First-principles data

- cation-ordered rock salt Li3NbO4: DFT-r2SCAN (remark: signs depend on the cell's orientation) r41^el -0.19 pm/V
- magnesium cadmium oxide (MgCd2O3) (space group Cc, monoclinic): DFT-r2SCAN (remark: signs depend on the cell's orientation) r33^el 5.88 pm/V, r62^el 3.10 pm/V, r21^el 3.13 pm/V, r11^el -2.81 pm/V, r51^el -2.00 pm/V, r13^el -1.97 pm/V
- Ag2In2TeS3 (space group C2, monoclinic): r2SCAN and r2SCAN+rVV10 (remark: signs depend on the cell's orientation) r43^el -2.55 pm/V, r32^el -2.47 pm/V, r41^el -1.69 pm/V, r63^el -1.70 pm/V, r52^el -1.66 pm/V, r12^el -0.23 pm/V
- MoTeS (space group R3m): r2SCAN and r2SCAN+rVV10 (remark: signs depend on the cell's orientation) r33^el -6.28 pm/V, r13^el 0.04 pm/V, r51^el 0.10 pm/V, r22^el -0.08 pm/V
- Ba(OH)2·H2O (space group Pmc21): r2SCAN and r2SCAN+rVV10 (remark: signs depend on the cell's orientation) r42^el -0.43 pm/V, r51^el -0.15 pm/V, r23^el -0.41 pm/V, r33^el -0.21 pm/V, r13^el -0.14 pm/V
- SrLaPSe (space group R3m, rhombohedral): r2SCAN and r2SCAN+rVV10 (remark: signs depend on the cell's orientation) r51^el 0.55 pm/V, r33^el 0.61 pm/V, r13^el 0.48 pm/V, r22^el -0.51 pm/V
- indium aluminum arsenide (In3AlAs4) (space group P-43m, cubic): r2SCAN and r2SCAN+rVV10 (remark: signs depend on the cell's orientation) r41^el -3.34 pm/V
- cation-ordered orthorhombic ZnTiN2: DFT-r2SCAN (remark: signs depend on the cell's orientation) r33^el 3.04 pm/V, r23^el -2.01 pm/V, r42^el -1.88 pm/V, r51^el -1.64 pm/V, r13^el -1.71 pm/V
- copper scandium sulfide (CuSc5S8) (space group F-43m, cubic): DFT-r2SCAN (remark: signs depend on the cell's orientation) r41^el -3.21 pm/V
- In3PO4 (space group P6_3, hexagonal): DFT-r2SCAN (remark: signs depend on the cell's orientation) r51^el 0.27 pm/V, r33^el 1.88 pm/V, r13^el 0.38 pm/V, r41^el 0.00 pm/V
- SrCaAs2 (space group P-62m): r2SCAN and r2SCAN+rVV10 (remark: signs depend on the cell's orientation) r11^el -0.41 pm/V
- Ba3Ge6O9N4 (space group P3, trigonal): DFT-r2SCAN (remark: signs depend on the cell's orientation) r51^el 0.07 pm/V, r41^el 0.00 pm/V, r33^el 0.17 pm/V, r22^el 0.17 pm/V, r13^el 0.07 pm/V, r11^el -0.20 pm/V
- ZnGa2Se2S2 (space group C2, monoclinic): DFT-r2SCAN (remark: signs depend on the cell's orientation) r43^el 2.56 pm/V, r12^el -2.65 pm/V, r32^el 2.57 pm/V, r61^el -2.62 pm/V, r41^el -0.12 pm/V, r63^el -0.12 pm/V
- Hf2ZrGeO8 (space group I-42m, tetragonal): DFT-r2SCAN (remark: signs depend on the cell's orientation) r41^el -0.50 pm/V, r63^el -0.47 pm/V
- Mg4Te3S (space group Pmn2_1, orthorhombic): r2SCAN and r2SCAN+rVV10 (remark: signs depend on the cell's orientation) r33^el 0.71 pm/V, r51^el -0.51 pm/V, r42^el -0.53 pm/V, r23^el -0.54 pm/V, r13^el -0.52 pm/V
- ferroelectric Sn2P2S6: DFT-r2SCAN (remark: signs depend on the cell's orientation) r21^el -0.71 pm/V, r51^el 0.69 pm/V, r33^el 1.85 pm/V, r42^el 0.57 pm/V, r62^el -0.68 pm/V, r31^el -0.47 pm/V
- BiGeF5 (space group P1): DFT-r2SCAN (remark: signs depend on the cell's orientation) r62^el -0.21 pm/V, r33^el 0.98 pm/V, r21^el -0.20 pm/V, r53^el -0.77 pm/V, r11^el 0.20 pm/V, r31^el -0.76 pm/V
- SrLaAl3O7 (space group Cmm2): DFT-r2SCAN (remark: signs depend on the cell's orientation) r51^el -0.07 pm/V, r23^el 0.06 pm/V, r33^el 0.03 pm/V, r42^el 0.06 pm/V, r13^el -0.07 pm/V